| Formula | Symmetry | Case | Method | Remark | Highest zone-center phonon frequency [cm⁻¹] |
|---|---|---|---|---|---|
| Ni2SrAs2 | I4/mmm, #139 | -1.5% equibiaxial strain in (100) | MACE-MPA-0 (machine-learned potential) | without LO-TO splitting | 208 |